Calculations on HgCd(SCN)4 (cadmium tetrathiocyanatomercurate(II)) (No. 82) with r²SCAN yield a ratio of bulk modulus to shear modulus of 2.04, a longitudinal elastic wave velocity (vl) of 2.19 km/s, a vt of 1.19 km/s, a Debye velocity of 1.33 km/s, a θD of 145 K and a minimum lattice thermal conductivity of 0.34 W/(m·K).
With r²SCAN, we obtain for MgNbNi2 (No. 225) a net spin moment of 0.10 μ_B/atom.
With r²SCAN, we obtain for Ba2RuPtGa6 (No. 166) an interband part of Im ε(ω) at a photon energy of 3 eV of 17 and an interband part of Im ε(ω) at a photon energy of 5 eV of 6.3.
With r²SCAN, we obtain for La2ZrO5 (No. 160) a net spin moment of 0.00 μ_B/atom.
With r2SCAN+rVV10, we obtain for C14H10MnN6O4 (No. 9) a MFA critical temperature Tc of 29 K, a Curie–Weiss θ of -29 K, a magnon band width of 3.0 meV, a highest magnon speed of 2.1 km/s and a slowest magnon speed of 0.22 km/s.
Calculations on a neutral Ag-site vacancy (V_Ag) in Ag2HgGeTe4 (No. 121) with r2SCAN+rVV10 yield a vacancy-induced change in total magnetic moment of 0.00 μB.
Calculations on Ba2Mg15Ag2 (No. 166) with r²SCAN yield an interband part of Im ε(ω) at a photon energy of 0.5 eV of 113, an interband part of Im ε(ω) at a photon energy of 0.75 eV of 65, an interband part of Im ε(ω) at a photon energy of 1 eV of 39, an interband part of Im ε(ω) at a photon energy of 1.25 eV of 27, an interband part of Im ε(ω) at a photon energy of 1.5 eV of 27 and an interband part of Im ε(ω) at a photon energy of 2 eV of 16.
With HSE06 + SOC, we obtain for conduction electrons in lisiguangite (BiCuPtS3) a Seebeck coefficient at 300 K and a carrier concentration of 1e+18 cm⁻³ of -460 uV/K, a Seebeck coefficient at 300 K and a carrier concentration of 1e+19 cm⁻³ of -264 uV/K, a Seebeck coefficient at 300 K and a carrier concentration of 1e+20 cm⁻³ of -98 uV/K and a Seebeck coefficient at 300 K and a carrier concentration of 1e+21 cm⁻³ of -62 uV/K.